ZrFeBC [P4/nmm] was studied in MS2 (remark: not the ground state), where its magnetic moment per formula unit equals 1.30 μB.

Within r2SCAN meta-GGA, cesium silver aluminum fluoride (CsAgAlF6) [Pnma] is found to have a net moment per formula unit of 0.00 μB.